Simulation summary

Calculations on an interstitial helium atom in Zr6ScN8 (Fm-3m) with r2SCAN yield a change in total magnetic moment of the cell on adding one He atom of 0.00 Bohr magnetons.